Computed values

With HSE06 + SOC, we obtain for NaCl-type tin(II) telluride a Seebeck coefficient at zero doping and T = 300 K of 100 μV K⁻¹, a Seebeck coefficient at zero doping and T = 600 K of 72 μV K⁻¹ and a Seebeck coefficient at zero doping and T = 900 K of 62 μV K⁻¹.